Simulation summary

| formula | symmetry | theory | remark | result |
|---|---|---|---|---|
| BaAu2Ga2 | P4/nmm, No. 129 | WC | - | cell volume V (Z = 2) 222.2 Å³ |
| ScZr2Ga9 | P4/mmm, No. 123 | r2SCAN | - | cell volume V 204.1 Å³; number of atoms in the cell 12 |
| CsNiO2 | Cmce, No. 64 | r2SCAN+U | - | cell volume V 2810 Å³; number of atoms in the cell 128; volume per atom 21.95 Å³ |
| ZnO | F-43m, No. 216 | r2SCAN | - | cell volume V (8 atoms) 94.92 Å³ |
| RbSb2Se4 | P-1 | r2SCAN | - | cell volume V (14 atoms) 442.7 Å³; volume per atom 31.62 Å³ |
| LiNi2S4 | Fd-3m | PBE | - | cell volume V (56 atoms) 919.3 Å³ |
| AgMg2GaSe4 | I-42m, No. 121 | r2SCAN+rVV10 | - | cell volume V 404.2 Å³; number of atoms in the cell 16 |
| Ti2V3P5 | P-6m2 | r2SCAN+rVV10 | - | cell volume V 147.3 Å³; number of atoms in the cell 10 |
| Sn2Se3 | P-3m1, No. 164 | rev-vdW-DF2 | - | cell volume V (5 atoms) 131.8 Å³ |
| LaYIrO5 | C2/m | r2SCAN | - | cell volume V (Z = 8) 904.3 Å³ |
| FrCuCl3 | I4/mcm | r2SCAN+rVV10 | - | cell volume V 525.8 Å³; number of atoms in the cell 20 |
| TiTe2 | C2/m | PBE+D3(BJ) | - | cell volume V (Z = 2) 150.7 Å³ |
| Au6Sn5 | C2/c, No. 15 | PBEsol | - | cell volume V (Z = 4) 971.6 Å³ |
| CdSb2 | Pa-3, No. 205 | PET-MAD-S 1.6 (machine-learned potential) | - | cell volume V 351.1 Å³; number of atoms in the cell 12 |
| Hf2NiGa3 | R-3m, No. 166 | r2SCAN | - | cell volume V (hexagonal axes, Z = 3) 282.6 Å³; volume per atom 15.70 Å³ |
| Ti5CuP2 | C2, No. 5 | r2SCAN | - | cell volume V (32 atoms) 469.8 Å³ |
| Y2GaAs | Cmcm | r2SCAN | - | cell volume V 392.5 Å³; number of formula units Z 4 |
| HfZrO4 | I41/a, No. 88 | MACE-MPA-0 (machine-learned potential) | - | cell volume V 277.0 Å³; number of atoms in the cell 24 |
| Pd2Au2Zn | I4/mmm, No. 139 | PET-OMat-S (machine-learned potential) | - | cell volume V (Z = 2) 160.1 Å³ |
| Na4Ag2Br3Cl3 | Amm2 | AM05 | - | cell volume V 577.6 Å³; number of formula units Z 2 |
| C7NH3S | P1 | vdW-DF3-opt2 | doubtful: this method may have relaxed the cell to another structure than the given one | cell volume V 257.1 Å³; number of formula units Z 2 |
| NaIBr2 | C2/m, No. 12 | AM05 | - | cell volume V 316.6 Å³; number of atoms in the cell 8 |
| TaAg | Pm-3m, No. 221 | LDA | - | cell volume V (Z = 1) 33.64 Å³ |
| IrCu | I41/amd | r2SCAN-L | - | cell volume V (Z = 4) 106.4 Å³; volume per atom 13.30 Å³ |